Simulation summary

* CaC2-type LuC2 (I4/mmm): r²SCAN electron-phonon coupling strength 0.61, percentage of the electron-phonon coupling constant λ from the three lowest branches 58 %, superconducting Tc 3.3 K, anisotropic superconducting transition temperature 3.5 K, superconducting transition temperature from the McMillan formula 4.2 K, Tc (Allen-Dynes) 4.3 K [measured: superconducting temperature = 3.33 K]
* Ti8C5 (R-3m): r²SCAN electron-phonon coupling strength 0.18, percentage of the electron-phonon coupling constant λ from the three lowest branches 10 %, superconducting Tc 0.00 K, anisotropic superconducting transition temperature 0.00 K, renormalized Sommerfeld coefficient γ0(1 + λep) 11 mJ/(K² mol of formula units), electronic density of states N(EF) for both spin directions 0.30 per eV per atom
* intermetallic Tb4MgIr (F-43m): r²SCAN electron-phonon coupling strength 0.51, percentage of the electron-phonon coupling constant λ from the three lowest branches 14 %, critical temperature for superconductivity with the 4f electrons treated as nonmagnetic 0.66 K, superconducting transition temperature from an anisotropic calculation without 4f moments 0.71 K, Tc (McMillan, no 4f moments) 0.77 K, superconducting transition temperature from the Allen–Dynes equation without 4f moments 0.78 K
* Ni2SbTe2 (P63/mmc): PBEsol + SOC electron-phonon coupling strength 0.27, percentage of the electron-phonon coupling constant λ from the three lowest branches 21 %, superconducting Tc 0.00 K, anisotropic superconducting transition temperature 0.00 K, renormalized Sommerfeld coefficient γ0(1 + λep) 6.6 mJ/(K² mol of formula units), electronic density of states N(EF) for both spin directions 0.44 per eV per atom
* CsCl-type ScCu: r²SCAN electron-phonon coupling strength 0.49, percentage of the electron-phonon coupling constant λ from the three lowest branches 71 %, superconducting Tc 0.67 K, anisotropic superconducting transition temperature 0.72 K, superconducting transition temperature from the McMillan formula 0.81 K, Tc (Allen-Dynes) 0.83 K [measured: superconducting temperature = 0.47 K (CsCl type)]
* SrPd2Si2 (strontium palladium silicide) (I4/mmm): r²SCAN electron-phonon coupling strength 0.57, percentage of the electron-phonon coupling constant λ from the three lowest branches 41 %, superconducting Tc 2.0 K, anisotropic superconducting transition temperature 2.1 K, superconducting transition temperature from the McMillan formula 2.4 K, Tc (Allen-Dynes) 2.4 K
* Pd15P2 (R-3): r²SCAN electron-phonon coupling strength 0.15, percentage of the electron-phonon coupling constant λ from the three lowest branches 21 %, superconducting Tc 0.00 K, anisotropic superconducting transition temperature 0.00 K, renormalized Sommerfeld coefficient γ0(1 + λep) 15 mJ/(K² mol of formula units), electronic density of states N(EF) for both spin directions 0.33 per eV per atom